Computed values

CaSi/Si(110) interface, with Be segregated at the interface
functional: r2SCAN
interfacial energy: 0.68 J m-2

NbH2 on ZnTe(001)
functional: r2SCAN
interfacial energy: 1.42 J m-2

Sb/InGaAs$_{2}$(110) interface
functional: r2SCAN
interfacial energy: 0.59 J m-2

Pd2Ga on ZnO(000-1)
functional: r2SCAN
interfacial energy: 1.34 J m-2

VNi3 on AlP(110)
functional: r2SCAN
interfacial energy: 0.81 J m-2

LaCu$_{2}$/ZnS(001) interface
functional: r2SCAN
interfacial energy: -1.63 J m-2

Pt/GaSb(110) interface
functional: r2SCAN
interfacial energy: -1.54 J m-2

Zr/InGaAs$_{2}$(110) interface
functional: r2SCAN
interfacial energy: -1.86 J m-2

C$_{49}$-TiSi$_{2}$/ZnSe(001) interface
functional: r2SCAN
interfacial energy: -0.09 J m-2

Lu$_{3}$Si$_{5}$/c-BN(110) interface
functional: r2SCAN
interfacial energy: 2.81 J m-2

HfIr$_{3}$/InAs(100) interface
functional: r2SCAN
interfacial energy: 0.90 J m-2

HfSi on Si(001), with segregated Sc
functional: r2SCAN
interfacial energy: 1.26 J m-2

Y$_{3}$Si$_{5}$/Si(111) interface, with Bi segregated at the interface
functional: r2SCAN
interfacial energy: 0.68 J m-2

Ni$_{2}$Si/Si(110) interface, with P segregated at the interface
functional: r2SCAN
interfacial energy: 0.93 J m-2

YS/ZnS(001) interface
functional: r2SCAN
interfacial energy: -1.25 J m-2

Er/AlGaSb$_{2}$(110) interface
functional: r2SCAN
interfacial energy: -1.83 J m-2

NbRh/α-Ga$_{2}$O$_{3}$(0001) interface
functional: r2SCAN
interfacial energy: 1.26 J m-2

MoSi$_{2}$/Si(110) interface, with Ca segregated at the interface
functional: r2SCAN
interfacial energy: 1.45 J m-2

VP/3C-SiC(100) interface
functional: r2SCAN
interfacial energy: 2.15 J m-2

Ca5Si3 on SiGe(001)
functional: r2SCAN
interfacial energy: 0.00 J m-2

NiSi/InAlAs$_{2}$(001) interface
functional: r2SCAN
interfacial energy: 1.22 J m-2

Sc3RuC4 on diamond(001)
functional: r2SCAN
interfacial energy: 3.41 J m-2

PdBi2 on InAlAs2(001)
functional: r2SCAN
interfacial energy: 0.75 J m-2

ErAu/ZnSe(110) interface
functional: r2SCAN
interfacial energy: -0.78 J m-2

Bi/Si(110) interface
functional: r2SCAN
interfacial energy: 0.643 J m-2

Be/CdS(0001) interface
functional: r2SCAN
interfacial energy: 0.91 J m-2

HfPd$_{3}$/β-Ga$_{2}$O$_{3}$(100) interface
functional: r2SCAN
interfacial energy: 0.85 J m-2

Ru/4H-SiC(0001) interface
functional: r2SCAN
interfacial energy: 1.24 J m-2

VRh$_{3}$/β-Ga$_{2}$O$_{3}$(100) interface
functional: r2SCAN
interfacial energy: 2.43 J m-2

HfW$_{2}$/InGaAs$_{2}$(110) interface
functional: r2SCAN
interfacial energy: 0.63 J m-2

ErS/Si(100) interface
functional: r2SCAN
interfacial energy: 0.70 J m-2

La/AlGaAs$_{2}$(001) interface
functional: r2SCAN
interfacial energy: -3.17 J m-2